Computed values

## potassium mercury selenide K2HgSe2 (C2/m)
r²SCAN+rVV10 results
mean Bader basin volume (K): 23.0 Å³
mean Bader basin volume (Hg): 38.6 Å³
mean Bader basin volume (Se): 45.3 Å³

## W-Pt-Zn compound WPt3Zn2 (P4/mmm)
r2SCAN results
volume: 14.6 Å³/atom

## indium gallium arsenide In2GaAs3 (I-4m2)
r²SCAN+rVV10 results
mean phonon frequency (In): 125 cm-1
mean phonon frequency (Ga): 163 cm-1
mean phonon frequency (As): 177 cm-1

## ordered YGa0.5Al0.5 (P21/m)
r2SCAN results
elastic constant (C44): 68.3 GPa
elastic constant (C55): 38.7 GPa
elastic constant (C66): 47.7 GPa
elastic constant (C15): -4.3 GPa
elastic constant (C25): 7.7 GPa
elastic constant (C35): -8.9 GPa

## La2Zr2O7(110)/DyNiSb(110) stack
r²SCAN+rVV10 results
work of separation: 0.950 J/m²
shortest distance across: 2.00 Å
interface dipole: -1.08 eV

## C6H14Bi2I8N2O4S2 (P21)
r²SCAN+rVV10 results
energy above hull: 96 meV/atom
cohesive energy: 3.71 eV/atom
density: 3.89 g/cm³
formation energy with spin-orbit coupling: -0.460 eV/atom

## film of K on CdZnTe2(001)
r2SCAN results
interface energy: -1.98 J/m²

## I4/m Ti5Te4(110) on Fm-3m KCl(100)
r²SCAN+rVV10 with HSE06 band edges results
remark: this method failed a lab check: a barrier's change between two metals on one substrate
electron barrier: 2.10 eV
hole barrier: 4.49 eV

## Ba-In-Ga compound BaIn2Ga2 (I4/mmm)
r2SCAN results
permittivity at 633 nm (ε1): -2.7
permittivity at 633 nm (ε2): 21

## CuAlSe2(101)/CuInS2(101) heterointerface
r²SCAN+rVV10 with HSE06 band edges results
valence offset (film less substrate): -0.0480 eV
conduction offset (film less substrate): 1.07 eV

## sodium mercury arsenide Na3HgAs (P21/m)
r²SCAN+rVV10 results
nearest neighbours (Na–As): 2.95 Å
nearest neighbours (Na–Hg): 2.98 Å

## calcium gallium antimonide Ca11GaSb9 (Iba2)
r²SCAN+rVV10 results
energy of formation: -1.17 eV/atom